MgCdTe₂ in P4̄m2, #115 by DFT (LDA) → volume of the unit cell (8 atoms) 259.4 Å³
TiIrSi in Pnma, #62 by DFT-HSE06 → volume of the unit cell 171.5 Å³, number of formula units Z 4